{"formula": "KNa5H4F2", "sg": "P-3m1", "xc": "r2SCAN+rVV10", "density [g/cm³]": 1.92, "energy relative to competing phases [meV/atom]": 18, "cohesive energy per atom [eV per atom]": 2.65}
{"formula": "GdCo2B6", "sg": "Immm", "xc": "DFT-r2SCAN", "enthalpy of formation [eV per atom]": -0.44}